Computed values

According to SevenNet-l3i5 (machine-learned potential), Sn2AlTaO6 in P4/mmm has a lowest optical-branch frequency at the BZ center (negative for an imaginary mode) of -127.2 cm⁻¹.
At the Stillinger-Weber (force field) level, cadmium telluride (under biaxial strain of +3% in the (001) plane, other dimensions fixed) shows a lowest optical-branch frequency at the BZ center (negative for an imaginary mode) of 160.9 cm⁻¹.
At the PET-OMAD-S (machine-learned potential) level, Ga2NP in R3m, no. 160 shows a lowest optical-branch frequency at the BZ center (negative for an imaginary mode) of 95.31 cm⁻¹.
According to MACE-MPA-0 (machine-learned potential), AlB2-type tantalum diboride in P6/mmm, no. 191 (+5.4% shear, axes [1-100] and [0001]) has a lowest optical-branch frequency at the BZ center (negative for an imaginary mode) of 311.2 cm⁻¹.